Simulation summary

Q: What does DFT-r2SCAN give for silver indium telluride (AgInTe2) [I-42m, tetragonal]?
A: The unit cell volume (Z = 4) is 561.4 Å³.